{"compound": "LaTaO4", "space_group": "Cmc21", "method": "MACE-MPA-0 (machine-learned potential)", "conventional cell volume [Å³]": 337.7, "number of atoms in the cell": 24}
{"compound": "HfW₂GeO₈", "space_group": "No. 123", "method": "SevenNet-l3i5 (machine-learned potential)", "conventional cell volume (12 atoms) [Å³]": 126.1}